Calculated properties

| Formula | Symmetry | Case | Functional | DOS mass of electrons m_de from G0W0 quasiparticle bands [mₑ] |
|---|---|---|---|---|
| Ga2In2ZnAs4Te | P1 | start: r²SCAN, carriers: electrons | G₀W₀@r2SCAN, with spin-orbit coupling where it matters, at 300 K | 0.06 |